First-principles data

Compound & Space group & Method & Result \\
\hline
Mg$_{2}$VWO$_{6}$ & P1 & r2SCAN+U & V$_{zz}$(V) -6.27 ×10²¹ V/m²; V quadrupolar asymmetry parameter η$_{Q}$ 0.17; unsigned quadrupole coupling constant (QCC) of V 7.89 MHz; highest V NQR frequency 1.69 MHz; V$_{zz}$(W) 8.88 ×10²¹ V/m²; W quadrupolar asymmetry parameter η$_{Q}$ 0.69 \\
HfV$_{2}$Fe$_{9}$ & R$\bar{3}$m & DFT (r2SCAN) & V$_{zz}$(Hf) 20.6 ×10²¹ V/m²; Hf quadrupolar asymmetry parameter η$_{Q}$ 0.00; unsigned quadrupole coupling constant (QCC) of Hf 1682 MHz; highest Hf NQR frequency 360 MHz; V$_{zz}$(V) 1.17 ×10²¹ V/m²; V quadrupolar asymmetry parameter η$_{Q}$ 0.00 \\
Sr$_{2}$Pd$_{4}$Zn$_{3}$In & P$\bar{4}$m2 & DFT (r2SCAN) & V$_{zz}$(Sr) -1.29 ×10²¹ V/m²; Sr quadrupolar asymmetry parameter η$_{Q}$ 0.93; unsigned quadrupole coupling constant (QCC) of Sr 9.53 MHz; highest Sr NQR frequency 1.47 MHz; V$_{zz}$(In) -2.59 ×10²¹ V/m²; In quadrupolar asymmetry parameter η$_{Q}$ 0.00 \\
ZrNb & P4/nmm & DFT (r2SCAN) & V$_{zz}$(Zr) -2.06 ×10²¹ V/m²; Zr quadrupolar asymmetry parameter η$_{Q}$ 0.00; unsigned quadrupole coupling constant (QCC) of Zr 8.77 MHz; highest Zr NQR frequency 2.63 MHz; V$_{zz}$(Nb) 5.31 ×10²¹ V/m²; Nb quadrupolar asymmetry parameter η$_{Q}$ 0.00 \\